Within r2SCAN meta-GGA, ScNi2Pd4 [#65] is found to have a crystallographic density Dx of 9.84 g/cm³, an E_hull (compound itself excluded from the hull) of 44 meV atom⁻¹, an atomisation energy per atom of 4.71 eV/atom and an electronic density of states at the Fermi level N(EF) of 0.62 per eV per atom.
Antisite Sn on the Se sublattice (SnSe) in 1T-tin diselenide was studied in r2SCAN+rVV10 with HSE06 band edges (remark: further charges may be stable), where its E(+2/+4) - E_VBM equals 0.94 eV and its E_CBM - E(+2/+4) equals 0.36 eV.
Within r2SCAN meta-GGA, PuNiC2 [#38] is found to have a g(EF) of 0.46 per eV per atom.
Fe6BN2 [P-31m] (at 15 GPa) was studied in MACE-MPA-0 (machine-learned potential), where its volume per atom equals 9.2 Å³ per atom.
KHfON [#29] was studied in r2SCAN meta-GGA, where its occupation n_3p per K atom equals 6.0, its K 3p-band center vs. VBM (occupied states) equals -12.26 eV, its occupation n_5d per Hf atom equals 2.0, its Hf 5d-band center vs. VBM (occupied states) equals -2.09 eV, its occupation n_2p per O atom equals 5.0 and its O 2p-band center vs. VBM (occupied states) equals -1.39 eV.
NaSCN [Pnma] was studied in r2SCAN meta-GGA, where its electron effective mass for density of states calculations equals 3.21 m_0, its hole density-of-states effective mass equals 4.28 m_0, its minimum interband spacing to the next-higher band over near-edge electron states equals 0.00 eV, its electron effective mass in the lightest direction equals 0.71 m_0, its largest principal value of the conduction-band effective mass tensor equals 6.29 m_0 and its energy of the lowest opposite-spin conduction state above the conduction band minimum equals 0.00 eV.
LaAsTe [#62] was studied in r2SCAN+SOC (remark: The undoped crystal's own electrons and holes change the coefficient by 10 μV/K or more up to 10¹⁸ per cm³ at 300 K, up to 10¹⁹ at 600 K and up to 10²⁰ at 900 K, and the second set's often at heavier doping and lower temperature too. Those values hang on the gap, and on giving electrons and holes the same relaxation time. r2SCAN usually makes a gap too narrow. HSE06 gives these bands a gap of 0.39 eV), where its intrinsic carrier concentration at room temperature equals 2.2e+17 cm⁻³, its intrinsic carrier concentration at 600 K equals 5.6e+18 cm⁻³ and its intrinsic carrier concentration at 900 K equals 2.4e+19 cm⁻³.
The (10-14) surface plane of Ba6Ga5N [#167] (top layer Ba, then Ba and 2 Ga) was studied in r2SCAN meta-GGA, where its E_surf equals 0.52 J/m².